Calculated properties

Crystal; Space group; Method; γel [mJ/(mol K²)]
Hf6RhGa2; P-62m; PBEsol+DMFT; 22.599